DFT results

Task: estimate the r2SCAN+DMFT at 600 K with a fixed double counting result for C14 NbMn2 (double counting: fixed, bands: r2scan, kelvin: 600).
Answer: percentage of magnetic-ion-derived states at the poorer edge of the DMFT gap Eg, reported as 0 if Eg is zero or set by a wide band 0.00 %

Q: What does r2SCAN+rVV10 give for C13H11N3O [P-1]?
A: The 11 component of the elastic stiffness tensor in Voigt notation is 22.7 GPa, the 12 component of the elastic stiffness tensor in Voigt notation is 10.8 GPa, the 13 component of the elastic stiffness tensor in Voigt notation is 8.2 GPa, the 22 component of the elastic stiffness tensor in Voigt notation is 17.5 GPa, the 23 component of the elastic stiffness tensor in Voigt notation is 11.9 GPa and the 33 component of the elastic stiffness tensor in Voigt notation is 34.8 GPa.

Q: What does MS1 give for Sc substituting for Ta in TaPd [P4/nmm] (1 in 16)?
A: The density of states within about 0.4 eV of the Fermi energy is 0.477 states/eV per atom.

Q: What does PBEsol give for AlB4Sb5 [R3m]?
A: The min. optical phonon freq. at Γ (imag. as negative) is 40.93 cm⁻¹.